Computed values

r²SCAN+rVV10 predicts that Sc3CeRb3Se8 in R-3m has a conduction-band density-of-states effective mass of 30 m_e, an effective density of states in the conduction band at 300 K of 4.1e+21 cm^-3, an energy offset of the second conduction band from the first of 0.18 eV, an effective mass of a hole (m*h) of 1.0 m_e, a hole density-of-states effective mass of 2.5 m_e and a valence band effective density of states Nv at 300 K of 9.8e+19 cm^-3. r²SCAN+rVV10 gives BiTlOSe in P4/nmm a conduction-band density-of-states effective mass of 0.49 m_e, an effective density of states in the conduction band at 300 K of 8.7e+18 cm^-3, an energy offset of the second conduction band from the first of 0.00 eV, an effective mass of a hole (m*h) of 0.59 m_e, a hole density-of-states effective mass of 1.6 m_e and a valence band effective density of states Nv at 300 K of 4.9e+19 cm^-3. r²SCAN+rVV10 predicts that gadolinium sesquichloride (Gd2Cl3) in C2/m has a conduction-band density-of-states effective mass of 7.3 m_e, an effective density of states in the conduction band at 300 K of 5e+20 cm^-3, a splitting between the lowest CB and the next like-spin CB of 0.21 eV, an effective mass of a hole (m*h) of 4.3 m_e, a hole density-of-states effective mass of 6.5 m_e and a valence band effective density of states Nv at 300 K of 4.1e+20 cm^-3. r²SCAN+rVV10 gives ScLa3K4S8 in R-3m a conduction-band density-of-states effective mass of 0.75 m_e, an effective density of states in the conduction band at 300 K of 1.6e+19 cm^-3, an energy offset of the second conduction band from the first of 0.15 eV, an effective mass of a hole (m*h) of 1.2 m_e, a hole density-of-states effective mass of 2.2 m_e and a valence band effective density of states Nv at 300 K of 8.3e+19 cm^-3. r²SCAN+rVV10 predicts that KHgRuBr6 in P312 has a conduction-band density-of-states effective mass of 2.7 m_e, an effective density of states in the conduction band at 300 K of 1.1e+20 cm^-3, a splitting between the lowest CB and the next like-spin CB of 1.33 eV, an effective mass of a hole (m*h) of 5.7 m_e, a hole density-of-states effective mass of 6.2 m_e and a valence band effective density of states Nv at 300 K of 3.9e+20 cm^-3. DFT (r2SCAN) gives IrPTe in Pbca a conduction-band density-of-states effective mass of 0.88 m_e, an effective density of states in the conduction band at 300 K of 2.1e+19 cm^-3, an energy offset of the second conduction band from the first of 0.17 eV, an effective mass of a hole (m*h) of 0.59 m_e, a hole density-of-states effective mass of 1.1 m_e and a valence band effective density of states Nv at 300 K of 3e+19 cm^-3. DFT (r2SCAN) gives SrYbCN2Cl2 in Cm a conduction-band density-of-states effective mass of 0.51 m_e, an effective density of states in the conduction band at 300 K of 9.2e+18 cm^-3, an energy offset of the second conduction band from the first of 0.50 eV, a hole density-of-states effective mass of 46 m_e, a valence band effective density of states Nv at 300 K of 7.8e+21 cm^-3 and an E(VB) − E(VB−1) of 0.00 eV. r²SCAN+rVV10 gives BaAg2Cs2Cl6 in C2/m a conduction-band density-of-states effective mass of 0.49 m_e, an effective density of states in the conduction band at 300 K of 8.5e+18 cm^-3, an energy offset of the second conduction band from the first of 1.42 eV, an effective mass of a hole (m*h) of 2.8 m_e, a hole density-of-states effective mass of 3.0 m_e and a valence band effective density of states Nv at 300 K of 1.3e+20 cm^-3. r²SCAN+rVV10 gives C13H17BrClNO2 in P21 a conduction-band density-of-states effective mass of 3.1 m_e, an effective density of states in the conduction band at 300 K of 1.3e+20 cm^-3, an energy offset of the second conduction band from the first of 0.00 eV, a hole density-of-states effective mass of 19 m_e, a valence band effective density of states Nv at 300 K of 2.1e+21 cm^-3 and an E(VB) − E(VB−1) of 0.00 eV. DFT (r2SCAN) predicts that MgAs2O6 in P63/mcm has a conduction-band density-of-states effective mass of 0.39 m_e, an effective density of states in the conduction band at 300 K of 6.2e+18 cm^-3, an energy offset of the second conduction band from the first of 1.15 eV, an effective mass of a hole (m*h) of 2.6 m_e, a hole density-of-states effective mass of 15 m_e and a valence band effective density of states Nv at 300 K of 1.4e+21 cm^-3. DFT (r2SCAN) gives Na4PbF6 in Cmcm a conduction-band density-of-states effective mass of 0.89 m_e, an effective density of states in the conduction band at 300 K of 2.1e+19 cm^-3, an energy offset of the second conduction band from the first of 0.23 eV, an effective mass of a hole (m*h) of 19 m_e, a hole density-of-states effective mass of 19 m_e and a valence band effective density of states Nv at 300 K of 2.1e+21 cm^-3. r²SCAN+U predicts that Sr2YFe2AlO7 in Ima2 has a conduction-band density-of-states effective mass of 0.68 m_e, an effective density of states in the conduction band at 300 K of 1.4e+19 cm^-3, a splitting between the lowest CB and the next like-spin CB of 0.77 eV, an effective mass of a hole (m*h) of 4.6 m_e, a hole density-of-states effective mass of 3.5 m_e and a valence band effective density of states Nv at 300 K of 1.6e+20 cm^-3. r²SCAN+rVV10 predicts that PtK2Cl3F in Amm2 has a conduction-band density-of-states effective mass of 1.3 m_e, an effective density of states in the conduction band at 300 K of 3.8e+19 cm^-3, an energy offset of the second conduction band from the first of 3.08 eV, an effective mass of a hole (m*h) of 1.6 m_e, a hole density-of-states effective mass of 7.9 m_e and a valence band effective density of states Nv at 300 K of 5.5e+20 cm^-3. r²SCAN+rVV10 gives AgSr2Sb in Fm-3m a conduction-band density-of-states effective mass of 1.2 m_e, an effective density of states in the conduction band at 300 K of 3.4e+19 cm^-3, an energy offset of the second conduction band from the first of 0.71 eV, an effective mass of a hole (m*h) of 0.11 m_e, a hole density-of-states effective mass of 0.62 m_e and a valence band effective density of states Nv at 300 K of 1.2e+19 cm^-3. r²SCAN+U predicts that Mn4ZnF10 in R-3m has a conduction-band density-of-states effective mass of 0.56 m_e, an effective density of states in the conduction band at 300 K of 1.1e+19 cm^-3, a splitting between the lowest CB and the next like-spin CB of 0.76 eV, an effective mass of a hole (m*h) of 9.6 m_e, a hole density-of-states effective mass of 14 m_e and a valence band effective density of states Nv at 300 K of 1.3e+21 cm^-3. r²SCAN+rVV10 predicts that C8H12Cl4N4S2Zn in P-1 has a conduction-band density-of-states effective mass of 2.3 m_e, an effective density of states in the conduction band at 300 K of 8.5e+19 cm^-3, an energy offset of the second conduction band from the first of 0.06 eV, an effective mass of a hole (m*h) of 2.8 m_e, a hole density-of-states effective mass of 2.7 m_e and a valence band effective density of states Nv at 300 K of 1.1e+20 cm^-3. r²SCAN+rVV10 gives Na3TmCl6 in R-3 a conduction-band density-of-states effective mass of 11 m_e, an effective density of states in the conduction band at 300 K of 9.5e+20 cm^-3, an energy offset of the second conduction band from the first of 0.01 eV, an effective mass of a hole (m*h) of 6.3 m_e, a hole density-of-states effective mass of 10 m_e and a valence band effective density of states Nv at 300 K of 8.1e+20 cm^-3. DFT (r2SCAN) predicts that CuDy3GeS7 in P63 has a conduction-band density-of-states effective mass of 1.3 m_e, an effective density of states in the conduction band at 300 K of 3.6e+19 cm^-3, an energy offset of the second conduction band from the first of 0.39 eV, an effective mass of a hole (m*h) of 1.2 m_e, a hole density-of-states effective mass of 2.0 m_e and a valence band effective density of states Nv at 300 K of 7.2e+19 cm^-3. r²SCAN+rVV10 gives ScCl3 in R-3 a conduction-band density-of-states effective mass of 16 m_e, an effective density of states in the conduction band at 300 K of 1.6e+21 cm^-3, an energy offset of the second conduction band from the first of 0.01 eV, an effective mass of a hole (m*h) of 1.9 m_e, a hole density-of-states effective mass of 4.2 m_e and a valence band effective density of states Nv at 300 K of 2.2e+20 cm^-3. r²SCAN+rVV10 predicts that NaTlNpTe3 in P21/m has a conduction-band density-of-states effective mass of 9.9 m_e, an effective density of states in the conduction band at 300 K of 7.8e+20 cm^-3, a splitting between the lowest CB and the next like-spin CB of 0.00 eV, an effective mass of a hole (m*h) of 1.2 m_e, a hole density-of-states effective mass of 2.0 m_e and a valence band effective density of states Nv at 300 K of 7.3e+19 cm^-3. r²SCAN+rVV10 gives HSO3F in P212121 a conduction-band density-of-states effective mass of 0.62 m_e, an effective density of states in the conduction band at 300 K of 1.2e+19 cm^-3, an energy offset of the second conduction band from the first of 1.28 eV, an effective mass of a hole (m*h) of 5.4 m_e, a hole density-of-states effective mass of 15 m_e and a valence band effective density of states Nv at 300 K of 1.5e+21 cm^-3. DFT (r2SCAN) predicts that AgLuSrS3 in C2/m has a conduction-band density-of-states effective mass of 0.49 m_e, an effective density of states in the conduction band at 300 K of 8.5e+18 cm^-3, an energy offset of the second conduction band from the first of 0.72 eV, an effective mass of a hole (m*h) of 0.65 m_e, a hole density-of-states effective mass of 1.2 m_e and a valence band effective density of states Nv at 300 K of 3.1e+19 cm^-3. r²SCAN+rVV10 gives K8Bi2Se in Immm a conduction-band density-of-states effective mass of 0.15 m_e, an effective density of states in the conduction band at 300 K of 1.5e+18 cm^-3, an energy offset of the second conduction band from the first of 1.33 eV, an effective mass of a hole (m*h) of 2.1 m_e, a hole density-of-states effective mass of 3.5 m_e and a valence band effective density of states Nv at 300 K of 1.6e+20 cm^-3. r²SCAN+rVV10 predicts that In2CaTe4 in I422 has a conduction-band density-of-states effective mass of 0.23 m_e, an effective density of states in the conduction band at 300 K of 2.8e+18 cm^-3, an energy offset of the second conduction band from the first of 1.86 eV, an effective mass of a hole (m*h) of 0.63 m_e, a hole density-of-states effective mass of 1.8 m_e and a valence band effective density of states Nv at 300 K of 6.2e+19 cm^-3.